{"compound": "C20H20I2N8", "space_group": "P-1", "method": "r2SCAN+rVV10", "cell volume (50 atoms) [Å³]": 539.0}
{"compound": "monoclinic C6H18BGaO", "space_group": "P2_1/c", "method": "r2SCAN+D3(BJ)", "remark": "doubtful: the cell isn't fully relaxed", "unit-cell volume (108 atoms) [Å³]": 913.6, "volume per atom [Å³]": 8.459}
{"compound": "Ni4Si3Ge", "space_group": "Pm", "method": "DFT (PBE)", "unit cell volume [Å³]": 100.8, "number of formula units Z": 1}
{"compound": "triclinic Ac6CrGe2S14", "space_group": "P1", "method": "r2SCAN+rVV10", "unit-cell volume (Z = 1) [Å³]": 581.9}
{"compound": "trigonal HfMoSeTe3", "space_group": "P3m1", "method": "rev-vdW-DF2", "cell volume [Å³]": 157.6, "number of atoms in the cell": 6}
{"compound": "monoclinic potassium metathioborate", "space_group": "C2/c", "method": "r2SCAN+rVV10", "unit cell volume [Å³]": 343.8, "number of atoms in the cell": 16}
{"compound": "LaTaON2", "space_group": "Ima2", "method": "HSE06 hybrid DFT", "cell volume V (Z = 4) [Å³]": 264.8, "volume per atom [Å³]": 13.24}
{"compound": "rhombohedral TiRuO3", "space_group": "R-3", "method": "DFT (PBEsol)", "unit-cell volume (hexagonal axes) [Å³]": 305.7, "number of atoms in the cell": 30}
{"compound": "orthorhombic Rb5K2Te3", "space_group": "Cmcm", "method": "r2SCAN+rVV10", "unit-cell volume [Å³]": 2084, "number of atoms in the cell": 40}
{"compound": "monoclinic Mg2WRe2O12", "space_group": "P2_1/c", "method": "r2SCAN meta-GGA", "volume of the unit cell (68 atoms) [Å³]": 1149}
{"compound": "rhombohedral CaY2ZrO6", "space_group": "R3", "method": "r2SCAN meta-GGA", "cell volume V (hexagonal axes) [Å³]": 422.9, "number of atoms in the cell": 30}
{"compound": "orthorhombic AlB3P4", "space_group": "Pmm2", "method": "PBE+D3(BJ)", "volume of the unit cell [Å³]": 134.7, "number of atoms in the cell": 8}
{"compound": "Fe2V2O7", "space_group": "C2/c", "method": "r2SCAN meta-GGA", "volume of the conventional unit cell (Z = 4) [Å³]": 578.7}
{"compound": "cubic LiMgNiGe", "space_group": "F-43m", "method": "r2SCAN meta-GGA", "cell volume [Å³]": 212.6, "number of atoms in the cell": 16, "volume per atom [Å³]": 13.29}
{"compound": "tetragonal Sc2Hf2BiSb", "space_group": "I4mm", "method": "PET-OMat-S (machine-learned potential)", "cell volume V [Å³]": 282.0, "number of atoms in the cell": 12}
{"compound": "FeSi-type PtAl", "method": "DFT (PBE)", "volume of the unit cell (8 atoms) [Å³]": 119.2}
{"compound": "ScGaAl2O6", "space_group": "Cm", "method": "DFT (PBE)", "unit cell volume (Z = 2) [Å³]": 220.0}
{"compound": "rhombohedral ScTi3B6C", "space_group": "R3m", "method": "r2SCAN meta-GGA", "conventional cell volume (hexagonal axes, 33 atoms) [Å³]": 303.9}
{"compound": "cubic RuCuP", "space_group": "F-43m", "method": "r2SCAN meta-GGA", "unit cell volume (Z = 4) [Å³]": 160.9}
{"compound": "triclinic NaLiCuOF2", "space_group": "P-1", "method": "r2SCAN meta-GGA", "cell volume (Z = 8) [Å³]": 492.5}
{"compound": "orthorhombic WPt2Co", "space_group": "Cmcm", "method": "DFT-LDA", "volume of the conventional unit cell (Z = 4) [Å³]": 217.3, "volume per atom [Å³]": 13.58}
{"compound": "monoclinic Sc3Ru2Zn4", "space_group": "C2/m", "method": "PET-OMat-S (machine-learned potential)", "unit cell volume (Z = 2) [Å³]": 309.2}
{"compound": "monoclinic Sn2Ge2TeSe3", "space_group": "Cm", "method": "SevenNet-l3i5 (machine-learned potential)", "unit-cell volume (16 atoms) [Å³]": 437.0}
{"compound": "orthorhombic HfVNb2Si8", "space_group": "Imm2", "method": "DFT (PBEsol)", "volume of the unit cell (24 atoms) [Å³]": 351.3, "volume per atom [Å³]": 14.64}